Calculated properties

* MgAg2GeSe4 (C2): PBE0 median energy of the optical transitions 6.517 eV
* TiAlAgSe4 (I-4): DFT (PBEsol) median energy of the optical transitions 3.204 eV
* CuPN2 (I-42d): MS0 median energy of the optical transitions 8.278 eV
* GeCl3 (R-3): mBEEF median energy of the optical transitions 9.333 eV